Calculated properties

According to HSE06+SOC, holes in BiRhS in P213 has a highest power factor over relaxation time (300 K) of 15 ×10¹⁰ W/(m K² s), a highest power factor over relaxation time (600 K) of 40 ×10¹⁰ W/(m K² s) and a highest power factor over relaxation time (900 K) of 59 ×10¹⁰ W/(m K² s). According to r2SCAN+SOC, electrons as charge carriers in zircon-type lutetium vanadate has a Seebeck coefficient at 600 K (doping 1e+18 per cm³) of -609 μV/K, a Seebeck coefficient at 600 K (doping 1e+19 per cm³) of -412 μV/K, a Seebeck coefficient at 600 K (doping 1e+20 per cm³) of -221 μV/K and a Seebeck coefficient at 600 K (doping 1e+21 per cm³) of -74 μV/K. According to r2SCAN+rVV10, AsP$_{2}$ in C2/m has a formation energy of 0.12 eV per atom. According to HSE06, Sr$_{5}$Ru$_{4}$O$_{15}$ (strontium ruthenium oxide) in P$\bar{3}$c1 has a calculated band gap of 1.81 eV. At the r2SCAN level, CoAuSe$_{2}$ (cobalt gold selenide) in R$\bar{3}$m shows a mean Bader charge (Co) of 0.61 e, a mean Bader charge (Au) of 0.04 e and a mean Bader charge (Se) of -0.33 e. According to r2SCAN+rVV10, GeAsSe in C2/m has a rms displacement along one axis at 298 K (Ge) of 0.107 Å, a rms displacement along one axis at 298 K (As) of 0.108 Å and a rms displacement along one axis at 298 K (Se) of 0.125 Å. According to HSE06, ilmenite-type zinc metatitanate (temperature: 300) has a lattice thermal conductivity in its best direction at 300 K by the Boltzmann equation in HSE06 of 5.94 W/(m K), a mean lattice thermal conductivity with one isotope of each element at 300 K by the Boltzmann equation in HSE06 of 5.59 W/(m K), a share of the heat-carrying phonons' scattering that is by four-phonon collisions at 300 K by the Boltzmann equation in HSE06 of 14.4 %, a free path beyond which half of the heat is carried at 300 K by the Boltzmann equation in HSE06 of 28.3 nm, a lattice thermal conductivity along a at 300 K by the Boltzmann equation in HSE06 of 5.94 W/(m K) and a lattice thermal conductivity along b at 300 K by the Boltzmann equation in HSE06 of 5.94 W/(m K). According to r2SCAN, LuY7O12 in I212121 (at 300 K) has a cubic forces at classical thermal displacements percent of harmonic of 14, a four phonon percent of heat carrying phonons scattering of 2 and a tunnelling percent of conductivity of 6. According to r2SCAN, intermetallic Au3AlBi2 in Pm has a mean Bader charge (Au) of -0.91 e, a mean Bader charge (Al) of 1.86 e and a mean Bader charge (Bi) of 0.44 e. According to r2SCAN+U+rVV10, Fe$_{7}$Sb$_{10}$O$_{18}$Br$_{8}$ in P$\bar{1}$ has a formation energy of -1.36 eV per atom. According to r2SCAN, intermetallic Ta$_{2}$CoIrSn$_{2}$ in Pm has an elastic constant (C11) of 300 GPa, an elastic constant (C12) of 131 GPa, an elastic constant (C13) of 131 GPa, an elastic constant (C22) of 296 GPa, an elastic constant (C23) of 129 GPa and an elastic constant (C33) of 301 GPa. At the r2SCAN+SOC level, In$_{2}$AlAsSb$_{2}$ in P3m1 shows a volume of 30.9 Å³ per atom. According to r2SCAN, FeGa$_{2}$Se$_{4}$ (iron gallium selenide) in P$\bar{4}$2m has a rms displacement along one axis at 298 K (Fe) of 0.107 Å, a rms displacement along one axis at 298 K (Ga) of 0.103 Å and a rms displacement along one axis at 298 K (Se) of 0.103 Å. At the r2SCAN level, intermetallic CrRh in Cmmm shows a mean field temperature of 1660 K, a Curie Weiss temperature of -1580 K and a magnon bandwidth of 374 meV. According to r2SCAN, CsH2N in P1 has a lowest optical phonon at the zone centre (negative if imaginary) of 123.1 cm⁻¹, a mean electronic relative permittivity of 2.638 and a long-wavelength refractive index (mean over directions) of 1.624. According to r2SCAN, intermetallic MgNi$_{4}$Zn$_{8}$ in I4/mmm has a width of the hyperbolic range of photon energy of 0.00 eV, a chroma C* of 2, a lightness L* of 77, a redness a* of 0.00, a yellowness b* of 2 and a least plasma energy over polarisations of 4.85 eV.